Ta5Ru6Sb (#71), 99Ru Mössbauer parameters by r²SCAN => average isomer shift relative to Ru metal -0.14 mm/s
YHf4Ru5 (P4/mmm), 99Ru Mössbauer spectrum by r²SCAN => average isomer shift relative to Ru metal -0.11 mm/s
MoMn8Ru3 (P3m1), 99Ru Mössbauer spectrum by r²SCAN => average isomer shift relative to Ru metal -0.18 mm/s
Zr4TiRu5 (P4/mmm), 99Ru Mössbauer spectrum by r²SCAN => average isomer shift relative to Ru metal -0.04 mm/s
Y4Ru3Cu (#123), 99Ru Mössbauer parameters by r²SCAN => average isomer shift relative to Ru metal -0.10 mm/s
MgHf5Ru6 (#71), 99Ru Mössbauer parameters by r²SCAN => average isomer shift relative to Ru metal -0.14 mm/s